We ran r2SCAN+rVV10 with HSE06 band edges on Pm-3m HfRu(110) on F-43m AlSb(110) (remark: this method failed a lab check: a barrier's change between two metals on one substrate) and found that its φ_Bn is 0.89 eV and its φ_Bp is 0.67 eV.
When a film of In (101) on AlF3 (10−10) is calculated with r2SCAN+rVV10 with HSE06 band edges, the φ_Bn is 1.70 eV.
When a Cu (111)/hexagonal GaN (0001)A Schottky contact, fit 3 is calculated with r2SCAN+rVV10 with HSE06 band edges (remark: this method failed a lab check: a barrier's change between two metals on one substrate), the φ_Bn is 1.36 eV and the φ_Bp is 1.84 eV. Measurements on Cu on GaN find a Schottky barrier for electrons of 0.85 eV (XPS).
When TaN deposited on AlAs (001) is calculated with r2SCAN with HSE06 band edges (remark: this method failed a lab check: a barrier's change between two contacts on one III–V crystal; this method failed a lab check: a barrier's change between two nitrides or other such compounds on Si or Ge), the φ_Bn is 1.00 eV and the φ_Bp is 0.99 eV.
When NiSi deposited on Si (110), with segregated Te is calculated with r2SCAN with HSE06 band edges (remark: this method failed its lab check), the φ_Bn is 0.33 eV and the φ_Bp is 0.79 eV.
We ran r2SCAN+rVV10 with HSE06 band edges on an IrGe4 (10-11)/AlGaAs2 (100) [zincblende (110)] Schottky contact (remark: this method failed a lab check: a barrier's change between two metals on one substrate) and found that its φ_Bn is 0.94 eV and its φ_Bp is 0.81 eV.
When a LuPd (110)/Bi2MgO6 (110) Schottky contact is calculated with r2SCAN+rVV10 with HSE06 band edges (remark: this method failed a lab check: a barrier's change between two metals on one substrate), the φ_Bn is -1.02 eV and the φ_Bp is 2.09 eV.
When TaGe2 deposited on c-BN (001) is calculated with r2SCAN with HSE06 band edges (remark: this method failed its lab check), the φ_Bn is 3.22 eV and the φ_Bp is 2.57 eV.